Calculated properties

Q: What does PBE give for NbMoCSi in No. 156?
A: The density of states within about 0.2 eV of the Fermi level is 0.699 states/eV per atom and the mean Fermi velocity is 2.732 10⁵ m/s.

Q: What does r²SCAN give for RhAuZn2 in No. 47?
A: The formation energy is -0.4 eV/atom.

Task: estimate the PBEsol result for TcRh3 in P-3m1.
Answer: resistivity at 300 K 10 μΩ cm

Task: estimate the r²SCAN+rVV10 result for vacancy-ordered double perovskite cesium palladium(IV) bromide.
Answer: density 4.80 g/cm³, energy above competing phases -57 meV/atom and cohesive energy 2.85 eV/atom

Task: estimate the r²SCAN result for Ti6PbBi3 in No. 160.
Answer: magnetic moment 0.0 μB/atom

Task: estimate the a calculation of effective masses (r²SCAN on HSE06's structure, without spin-orbit coupling) result for KAg in No. 225.
Answer: mean hole mass 1.31 mₑ, density-of-states mass of the electrons 1.06 mₑ, electron mass in the lightest direction 0.30 mₑ, electron mass in the heaviest direction 0.30 mₑ, electrons' distance to the next band at their edge 3.24 eV and density-of-states mass of the holes 5.23 mₑ

Task: estimate the PET-MAD result for the (001) Zr2OsPdAs2 surface in No. 11.
Answer: adsorption energy of whole N2 by a learned potential, which relaxed the structures -0.77 eV

Task: estimate the r²SCAN result for EuHg3 in No. 194.
Answer: largest atomic moment 6.90 μB, magnetisation 0.79 T, size of the spin polarisation at Fermi level 30 % and lead of parallel spins over the best other order 0.0 meV per magnetic atom